Sr3Au8 (space group Immm) was studied in r2SCAN, harmonic, where its upper edge divided by lower edge of the lowest-frequency gap in the r2SCAN phonon spectrum (set to 1 without a gap) equals 1, its zero-point energy (ZPE) calculated with r2SCAN equals 15.1 meV/atom and its r2SCAN vibrational entropy at 298 K equals 572 J/(mol K).
Within r2SCAN, harmonic, Hf3AlN2 (space group P63/mmc, No. 194) is found to have an upper edge divided by lower edge of the lowest-frequency gap in the r2SCAN phonon spectrum (set to 1 without a gap) of 1.42, a zero-point energy (ZPE) calculated with r2SCAN of 52.5 meV/atom and a r2SCAN vibrational entropy at 298 K of 148.2 J/(mol K).
Sc6OsSb2 (space group P-62m) (element: Os) was studied in r2SCAN, harmonic, where its upper edge divided by lower edge of the lowest-frequency gap in the r2SCAN phonon spectrum (set to 1 without a gap) equals 1.09, its zero-point energy (ZPE) calculated with r2SCAN equals 28.8 meV/atom, its r2SCAN vibrational entropy at 298 K equals 319.5 J/(mol K), its r2SCAN Os-projected mean phonon frequency ⟨ω⟩ equals 80 cm^-1, its Os-sublattice mean force constant at the r2SCAN level equals 102 N/m and its r2SCAN rms vibrational amplitude of Os per Cartesian direction at 0 K equals 0.0392 angstrom.
ZrPbTl3Te4I (space group P41, No. 76) was studied in r2SCAN+rVV10, harmonic, where its upper edge divided by lower edge of the lowest-frequency gap in the r2SCAN phonon spectrum (set to 1 without a gap) equals 1.07, its zero-point energy (ZPE) calculated with r2SCAN equals 13.7 meV/atom and its r2SCAN vibrational entropy at 298 K equals 551 J/(mol K).
PdBa2Rb6 (space group P-3m1, No. 164) was studied in r2SCAN+rVV10, harmonic, where its upper edge divided by lower edge of the lowest-frequency gap in the r2SCAN phonon spectrum (set to 1 without a gap) equals 1, its zero-point energy (ZPE) calculated with r2SCAN equals 8.4 meV/atom and its r2SCAN vibrational entropy at 298 K equals 595.8 J/(mol K).
Within r2SCAN+rVV10, harmonic, SnZrTe4 (space group P2/m, No. 10) is found to have an upper edge divided by lower edge of the lowest-frequency gap in the r2SCAN phonon spectrum (set to 1 without a gap) of 1, a zero-point energy (ZPE) calculated with r2SCAN of 18.5 meV/atom, a r2SCAN vibrational entropy at 298 K of 282.0 J/(mol K) and a harmonic vibrational heat capacity per unit volume at 298 K calculated with r2SCAN of 1.252 MJ/(m³·K).
AgTi2C (space group P-3m1, No. 164) was studied in r2SCAN, harmonic, where its upper edge divided by lower edge of the lowest-frequency gap in the r2SCAN phonon spectrum (set to 1 without a gap) equals 1.06, its zero-point energy (ZPE) calculated with r2SCAN equals 56.2 meV/atom and its r2SCAN vibrational entropy at 298 K equals 98.4 J/(mol K).
Within r2SCAN, harmonic, Sc2SiBSe (space group P-6m2, No. 187) is found to have an upper edge divided by lower edge of the lowest-frequency gap in the r2SCAN phonon spectrum (set to 1 without a gap) of 1.24, a zero-point energy (ZPE) calculated with r2SCAN of 54.8 meV/atom and a r2SCAN vibrational entropy at 298 K of 108.5 J/(mol K).
Within r2SCAN, harmonic, Pt2MoTi (space group Cmcm, No. 63) is found to have an upper edge divided by lower edge of the lowest-frequency gap in the r2SCAN phonon spectrum (set to 1 without a gap) of 1, a zero-point energy (ZPE) calculated with r2SCAN of 30.8 meV/atom and a r2SCAN vibrational entropy at 298 K of 132.0 J/(mol K).
RbNbO3 (rubidium niobate) (space group Cc, No. 9) was studied in r2SCAN, harmonic, where its upper edge divided by lower edge of the lowest-frequency gap in the r2SCAN phonon spectrum (set to 1 without a gap) equals 1.19, its zero-point energy (ZPE) calculated with r2SCAN equals 58.7 meV/atom and its r2SCAN vibrational entropy at 298 K equals 119.0 J/(mol K).
SnNb4C2 (space group Cmcm, No. 63) (element: Nb) was studied in r2SCAN, harmonic, where its upper edge divided by lower edge of the lowest-frequency gap in the r2SCAN phonon spectrum (set to 1 without a gap) equals 1.84, its zero-point energy (ZPE) calculated with r2SCAN equals 52.3 meV/atom, its r2SCAN vibrational entropy at 298 K equals 172.9 J/(mol K), its r2SCAN Nb-projected mean phonon frequency ⟨ω⟩ equals 185 cm^-1, its Nb-sublattice mean force constant at the r2SCAN level equals 222 N/m and its r2SCAN rms vibrational amplitude of Nb per Cartesian direction at 0 K equals 0.0341 angstrom.
Within r2SCAN, harmonic, Cu5Sn (space group F-43m) is found to have an upper edge divided by lower edge of the lowest-frequency gap in the r2SCAN phonon spectrum (set to 1 without a gap) of 1.16, a zero-point energy (ZPE) calculated with r2SCAN of 25.7 meV/atom and a r2SCAN vibrational entropy at 298 K of 237.6 J/(mol K).
Within r2SCAN+rVV10, harmonic, La4CS3 (space group P2/c, No. 13) is found to have an upper edge divided by lower edge of the lowest-frequency gap in the r2SCAN phonon spectrum (set to 1 without a gap) of 1.19, a zero-point energy (ZPE) calculated with r2SCAN of 33.1 meV/atom and a r2SCAN vibrational entropy at 298 K of 261.6 J/(mol K).
Within r2SCAN+rVV10, harmonic, ZnKAs (space group P4/nmm, No. 129) is found to have an upper edge divided by lower edge of the lowest-frequency gap in the r2SCAN phonon spectrum (set to 1 without a gap) of 1, a zero-point energy (ZPE) calculated with r2SCAN of 24.4 meV/atom and a r2SCAN vibrational entropy at 298 K of 115.2 J/(mol K).
Within r2SCAN, harmonic, Hg4TeSe2S (space group I-42m, No. 121) is found to have an upper edge divided by lower edge of the lowest-frequency gap in the r2SCAN phonon spectrum (set to 1 without a gap) of 1.15, a zero-point energy (ZPE) calculated with r2SCAN of 19.4 meV/atom and a r2SCAN vibrational entropy at 298 K of 408.8 J/(mol K).
Within r2SCAN, harmonic, BaHfB2O6 (space group R-3c, No. 167) is found to have an upper edge divided by lower edge of the lowest-frequency gap in the r2SCAN phonon spectrum (set to 1 without a gap) of 1.05, a zero-point energy (ZPE) calculated with r2SCAN of 92.3 meV/atom and a r2SCAN vibrational entropy at 298 K of 193 J/(mol K).
Within r2SCAN, harmonic, BeTiB (space group Imma, No. 74) is found to have an upper edge divided by lower edge of the lowest-frequency gap in the r2SCAN phonon spectrum (set to 1 without a gap) of 1, a zero-point energy (ZPE) calculated with r2SCAN of 88.1 meV/atom and a r2SCAN vibrational entropy at 298 K of 36.9 J/(mol K).
half-Heusler PtScSb was studied in r2SCAN+rVV10, harmonic, where its upper edge divided by lower edge of the lowest-frequency gap in the r2SCAN phonon spectrum (set to 1 without a gap) equals 1.33, its zero-point energy (ZPE) calculated with r2SCAN equals 30.2 meV/atom and its r2SCAN vibrational entropy at 298 K equals 102.6 J/(mol K).
BiInS2 (space group R-3m) was studied in r2SCAN, harmonic, where its upper edge divided by lower edge of the lowest-frequency gap in the r2SCAN phonon spectrum (set to 1 without a gap) equals 1, its zero-point energy (ZPE) calculated with r2SCAN equals 20.5 meV/atom and its r2SCAN vibrational entropy at 298 K equals 181.6 J/(mol K).
Within r2SCAN, harmonic, Pt7Al3O6 (space group P-3m1) is found to have an upper edge divided by lower edge of the lowest-frequency gap in the r2SCAN phonon spectrum (set to 1 without a gap) of 1, a zero-point energy (ZPE) calculated with r2SCAN of 65.9 meV/atom and a r2SCAN vibrational entropy at 298 K of 358 J/(mol K).
TiHfN (space group Cmmm, No. 65) was studied in r2SCAN, harmonic, where its upper edge divided by lower edge of the lowest-frequency gap in the r2SCAN phonon spectrum (set to 1 without a gap) equals 1.05, its zero-point energy (ZPE) calculated with r2SCAN equals 57.0 meV/atom and its r2SCAN vibrational entropy at 298 K equals 67.5 J/(mol K).
ZrWN2 (space group Pnma) was studied in r2SCAN, harmonic, where its upper edge divided by lower edge of the lowest-frequency gap in the r2SCAN phonon spectrum (set to 1 without a gap) equals 1.32, its zero-point energy (ZPE) calculated with r2SCAN equals 64.7 meV/atom and its r2SCAN vibrational entropy at 298 K equals 80.4 J/(mol K).
K2PtAs2 (space group Cmcm) was studied in r2SCAN, harmonic, where its upper edge divided by lower edge of the lowest-frequency gap in the r2SCAN phonon spectrum (set to 1 without a gap) equals 1.32, its zero-point energy (ZPE) calculated with r2SCAN equals 21.7 meV/atom and its r2SCAN vibrational entropy at 298 K equals 220.5 J/(mol K).
Within r2SCAN, harmonic, AlGaAg2O4 (space group P-3m1, No. 164) is found to have an upper edge divided by lower edge of the lowest-frequency gap in the r2SCAN phonon spectrum (set to 1 without a gap) of 1, a zero-point energy (ZPE) calculated with r2SCAN of 66.2 meV/atom and a r2SCAN vibrational entropy at 298 K of 158.4 J/(mol K).